formula	symmetry	case	functional	remark	result
CoMn₄Ta₅	P4/mmm	-	r2SCAN meta-GGA	-	magnetization M 0.17 μ_B/atom
Ba3Sn2O7	Cmmm	-	r2SCAN+rVV10 and r2SCAN	-	Fröhlich polaron constant α of conduction electrons 1.86; electron-polaron binding energy Eb 97 meV; m*_pol (electron) 0.47 mₑ; mean longitudinal optical phonon energy 51 meV
ordered Hg₀.₇₅Cd₀.₂₅Te	Pmn2₁	-	r2SCAN + spin-orbit coupling	The undoped crystal's own electrons and holes change the coefficient by 10 μV/K or more up to 10¹⁹ per cm³ at 300 K, up to 10¹⁹ at 600 K and up to 10²⁰ at 900 K, and the second set's often at heavier doping and lower temperature too. Those values, of which some even have their sign reversed, hang on the gap, and on giving electrons and holes the same relaxation time. r2SCAN can close a real gap	S_undoped(300 K) with DOS scattering -81 uV/K; S_undoped(600 K) with DOS scattering -60 uV/K; S_undoped(900 K) with DOS scattering -53 uV/K
Ga₆Mg₂La	Immm	-	r2SCAN meta-GGA	-	elastic stiffness C11 109 GPa; elastic stiffness C12 38.0 GPa; elastic stiffness C13 36.9 GPa; elastic stiffness C22 119 GPa; elastic stiffness C23 31.8 GPa; elastic stiffness C33 137 GPa
film of orthorhombic V₂MoO₈(010) on hexagonal SrCuAs(101̄0)	-	-	r2SCAN+rVV10 with HSE06 band edges	-	valence-band offset (V₂MoO₈ minus SrCuAs) -2.43 eV; conduction-band offset (V₂MoO₈ minus SrCuAs) -1.01 eV
Sr2GeO4	Fddd	holes	r2SCAN + spin-orbit coupling	-	Seebeck coefficient at 600 K and a carrier concentration of 1e+18 cm⁻³ 784 uV/K; Seebeck coefficient at 600 K and a carrier concentration of 1e+19 cm⁻³ 585 uV/K; Seebeck coefficient at 600 K and a carrier concentration of 1e+20 cm⁻³ 387 uV/K; Seebeck coefficient at 600 K and a carrier concentration of 1e+21 cm⁻³ 188 uV/K
Pt₃La₂GeSi₄	P4̄m2	-	r2SCAN meta-GGA	-	atomic volume 18.5 Å3/atom
orthorhombic tridymite (SiO₂)	C222₁	uniaxial strain ε = -2% along [001]	DFT (PBEsol)	-	lowest ω_opt(Γ) (< 0 if imaginary) 50.23 cm⁻¹
Sb4O4(SO4)(OH)2	Pca21	F on O's site, site 4a at 0.12 0.49 0.59	HSE06 hybrid DFT	further charges may be stable	(+/-) CTL above the VBM 3.13 eV; (+/-) CTL below the CBM 1.52 eV
Ru₂CaP₂	I4/mmm	-	DFT (PBEsol)	-	bulk elastic modulus 125 GPa
La2TiCo16	R3m	-	r2SCAN meta-GGA	-	saturation magnetisation μ_0M_s 1.14 T; spin polarisation at the Fermi level -53 %
CmTaO₄	P2/c	-	r2SCAN meta-GGA	-	computed band gap with SOC 3.18 eV
La₂LiCsTe₄	Cmcm	-	r2SCAN+rVV10	-	computed energy band gap 1.53 eV
ThOS	P4/nmm	calculated at 600 K	r2SCAN meta-GGA	-	median mean free path of heat-carrying phonons 17 nm; median heat-carrier speed 2.6 km/s; τ_median of heat-conducting phonons 6.6 ps
ordered Ge₀.₇₅Si₀.₂₅O₂	P3₂21	Ge on the Si site (GeSi), Δμ at the growth limit of lowest defect ΔHf	r2SCAN with HSE06 band edges	-	defect formation energy at the valence band maximum (q = 0) 0.27 eV
a-Si₀.₅Zr₀.₅O₁.₄₅N₀.₃₆ on top of 4H-SiC	-	-	r2SCAN with hybrid band edges	a learned potential made the glass; this method failed a lab check: barrier for electrons	conduction-band offset (Si₀.₅Zr₀.₅O₁.₄₅N₀.₃₆ minus 4H-SiC) 1.23 eV